Simulation summary

With DFT (r2SCAN), we obtain for SnCu5As (P4/mmm, No. 123) a product of resistivity and electron mean free path along the least favourable axis of 13.4 ×10⁻¹⁶ Ω m².

With DFT (r2SCAN), we obtain for Pt6NiCo5 (Immm, No. 71) a product of resistivity and electron mean free path along the least favourable axis of 12.6 ×10⁻¹⁶ Ω m² and a transport spin polarisation of 65 %.

Calculations on In8PdY2 (P4/mmm, No. 123) with DFT (r2SCAN) yield a product of resistivity and electron mean free path along the least favourable axis of 27.2 ×10⁻¹⁶ Ω m².

With DFT (r2SCAN), we obtain for ordered NiGe0.5Si0.5 (Pmn2_1, No. 31) a product of resistivity and electron mean free path along the least favourable axis of 15.3 ×10⁻¹⁶ Ω m².

Calculations on SnPdLa2 (Amm2, No. 38) with DFT (r2SCAN) yield a product of resistivity and electron mean free path along the least favourable axis of 108 ×10⁻¹⁶ Ω m².

With DFT (r2SCAN), we obtain for Ga4Yb3Ge6 (C2/m, No. 12) a product of resistivity and electron mean free path along the least favourable axis of 188 ×10⁻¹⁶ Ω m².

With DFT (r2SCAN), we obtain for Zr5FePt2 (Pbam) a product of resistivity and electron mean free path along the least favourable axis of 22.0 ×10⁻¹⁶ Ω m².

With DFT (r2SCAN), we obtain for CoNi2 (Immm) a product of resistivity and electron mean free path along the least favourable axis of 9.26 ×10⁻¹⁶ Ω m² and a transport spin polarisation of 52 %.

Calculations on Ni4Y2GeAs3 (P-4m2, No. 115) with DFT (r2SCAN) yield a product of resistivity and electron mean free path along the least favourable axis of 26.4 ×10⁻¹⁶ Ω m².

With DFT (r2SCAN), we obtain for InPdSr (Pnma, No. 62) a product of resistivity and electron mean free path along the least favourable axis of 32.6 ×10⁻¹⁶ Ω m².

Calculations on GaZn9Ag2 (P4/mmm, No. 123) with DFT (r2SCAN) yield a product of resistivity and electron mean free path along the least favourable axis of 11.0 ×10⁻¹⁶ Ω m².

With DFT (r2SCAN), we obtain for Ti3Ta3Ge4 (Amm2) a product of resistivity and electron mean free path along the least favourable axis of 29.0 ×10⁻¹⁶ Ω m².